Simulation summary

Crystal  Space group  Functional  Result
LiPt4Zn3  Pmmm  r²SCAN  theoretical density 14.71 g/cm3; cohesive energy of the solid 4.21 eV/atom; total DOS at the Fermi energy 0.24 per eV per atom
scandium tantalum nitride (ScTaN2)  P6_3/mmc  r2SCAN+rVV10  theoretical density 9.89 g/cm3; decomposition energy ΔE_d (compound minus competing phases) -82 meV atom⁻¹; cohesive energy of the solid 7.48 eV/atom; total DOS at the Fermi energy 0.01 per eV per atom
silver zinc fluoride (Ag2ZnF4)  I4/mmm  r2SCAN+rVV10  theoretical density 6.30 g/cm3; cohesive energy of the solid 3.40 eV/atom
InBP2  P3m1  PBEsol  theoretical density 4.396 g/cm3; mean nearest-neighbour distance 2.123 Å; cell parameter a 3.601 Å; cell length c 6.309 Å; average of the 4 shortest interatomic distances from the In site 2.451 Å
iridium platinum boride (Ir2Pt7B)  R3m  r2SCANh  theoretical density 20.57 g/cm3
potassium calcium uranium oxide (K4CaU3O12)  Im-3m  r²SCAN  theoretical density 5.75 g/cm3; decomposition energy ΔE_d (compound minus competing phases) -19 meV atom⁻¹; cohesive energy of the solid 5.86 eV/atom
rubidium thallium bromide (RbTlBr2)  Amm2  r2SCAN+rVV10  theoretical density 5.38 g/cm3; cohesive energy of the solid 2.99 eV/atom
lithium manganese hydride (Li3MnH5)  Cm  r²SCAN  theoretical density 1.60 g/cm3; decomposition energy ΔE_d (compound minus competing phases) 50 meV atom⁻¹; cohesive energy of the solid 2.46 eV/atom
barium zinc arsenide (Ba3Zn2As4)  C2/m  PBE  theoretical density 5.45 g/cm3; decomposition energy ΔE_d (compound minus competing phases) -1 meV atom⁻¹; cohesive energy of the solid 3.07 eV/atom; total DOS at the Fermi energy 0.09 per eV per atom
niobium copper tin boride (Nb4CuSn2B)  I4/mcm  r²SCAN  theoretical density 8.48 g/cm3; decomposition energy ΔE_d (compound minus competing phases) 22 meV atom⁻¹; cohesive energy of the solid 5.60 eV/atom; total DOS at the Fermi energy 0.37 per eV per atom
Bi3GaPoTe4  P3m1  r2SCAN+D4  theoretical density 7.82 g/cm3; decomposition energy ΔE_d (compound minus competing phases) 50 meV atom⁻¹
sodium copper vanadium sulfide (NaCuVS3)  Pnma  r²SCAN  theoretical density 3.32 g/cm3; decomposition energy ΔE_d (compound minus competing phases) 43 meV atom⁻¹; cohesive energy of the solid 4.08 eV/atom
W3SiP2  Amm2  r²SCAN  theoretical density 12.13 g/cm3; decomposition energy ΔE_d (compound minus competing phases) 57 meV atom⁻¹; cohesive energy of the solid 6.20 eV/atom; total DOS at the Fermi energy 0.46 per eV per atom
Ru2Ti3 intermetallic  I4/mmm  PBEsol  theoretical density 7.928 g/cm3; mean nearest-neighbour distance 2.625 Å; cell parameter a 3.051 Å; cell length c 15.56 Å; average of the 14 shortest interatomic distances from the Ti site 2.844 Å
potassium iron arsenide (KFe2As2)  I4/mmm  r²SCAN  theoretical density 4.61 g/cm3; cohesive energy of the solid 3.55 eV/atom; total DOS at the Fermi energy 0.39 per eV per atom
LaMg2PtIn2 intermetallic  Cmcm  r²SCAN  theoretical density 7.03 g/cm3; decomposition energy ΔE_d (compound minus competing phases) 95 meV atom⁻¹; cohesive energy of the solid 3.58 eV/atom; total DOS at the Fermi energy 0.38 per eV per atom
CuCdPS4  P-42c  r²SCAN  theoretical density 3.62 g/cm3; decomposition energy ΔE_d (compound minus competing phases) 14 meV atom⁻¹; cohesive energy of the solid 3.35 eV/atom
Y2Mo2O7  I41/a  r2SCAN+U  theoretical density 5.86 g/cm3; decomposition energy ΔE_d (compound minus competing phases) -27 meV atom⁻¹
Re3PS3  P-1  r²SCAN  theoretical density 8.60 g/cm3; decomposition energy ΔE_d (compound minus competing phases) 29 meV atom⁻¹; cohesive energy of the solid 5.51 eV/atom
cobalt iron fluoride (CoFeF6)  C2/m  r2SCAN+U  theoretical density 3.65 g/cm3; decomposition energy ΔE_d (compound minus competing phases) 8 meV atom⁻¹
MgFeO2  C2/c  r2SCAN+U  theoretical density 4.75 g/cm3; decomposition energy ΔE_d (compound minus competing phases) 18 meV atom⁻¹
barium bismuth oxide (Ba2Bi2O7)  Imma  r²SCAN  theoretical density 7.39 g/cm3; cohesive energy of the solid 4.42 eV/atom
Ti2Mn2BeZn intermetallic  C2/m  r²SCAN  theoretical density 5.50 g/cm3; cohesive energy of the solid 3.65 eV/atom; total DOS at the Fermi energy 0.70 per eV per atom
CsCoF3  R-3m  r²SCAN  theoretical density 5.00 g/cm3; decomposition energy ΔE_d (compound minus competing phases) -26 meV atom⁻¹; cohesive energy of the solid 4.19 eV/atom